KC2O3F3 in Cm, element: O by r²SCAN, with a core hole -> mean O 1s core-level binding energy from core-hole calculations 531.31 eV, ΔEB of O 1s (max − min over sites) 2.98 eV
zinc-blende cadmium(II) sulfide(110) in F-43m, 6.2 Å thick film by HSE06@PBE -> calculated electronic band gap 2.68 eV [measured: bulk CdS (zincblende, F-43m): band gap 2.4 eV (300 K, direct)]